Calculated properties

1. Sr2CaInO (P4/mmm): r2SCAN+rVV10 E_above_hull 43 meV/atom, cohesive energy E$_c$ 3.85 eV atom⁻¹, DOS at E$_F$ 0.41 per eV per atom, unrenormalised electronic heat capacity coefficient 4.85 mJ/(mol K²), theoretical density 4.40 g/cm3
2. NiAs-type MnBi: DFT (r2SCAN) C$_V$,m at 50 K 25.0 J/(mol K), C$_V$,m at 100 K 39.8 J/(mol K), C$_V$,m at 200 K 47.0 J/(mol K), C$_V$,m at 298 K 48.6 J/(mol K), C$_V$,m at 600 K 49.6 J/(mol K), C$_V$,m at 1000 K 49.8 J/(mol K)
3. tetragonal Rb$_2$CaH$_4$ (I4/mmm): DFT (r2SCAN) C$_V$,m at 50 K 44.8 J/(mol K), C$_V$,m at 100 K 67.9 J/(mol K), C$_V$,m at 200 K 99.4 J/(mol K), C$_V$,m at 298 K 121.1 J/(mol K), C$_V$,m at 600 K 153.3 J/(mol K), C$_V$,m at 1000 K 165.9 J/(mol K)
4. hexagonal Nb$_3$In (P6$_3$/mmc): PBEsol+DMFT electronic heat capacity coefficient 12.572 mJ/(mol K²)